Computed values

At the DFT-PBEsol level, KHg2AlS4 (I222) shows a unit-cell volume (Z = 2) of 404.1 Å³.
At the SevenNet-0 (machine-learned potential) level, TiCu2Zn (F-43m) shows a unit-cell volume of 217.2 Å³, a number of atoms in the cell of 16 and a volume per atom of 13.58 Å³.
At the DFT-PBE level, scheelite-type YVO4 (I41/a) shows a unit-cell volume (Z = 4) of 290.1 Å³.
According to DFT-r2SCAN, GdPd6Ag (Fm-3m) has a unit-cell volume (Z = 4) of 525.4 Å³ and a volume per atom of 16.42 Å³.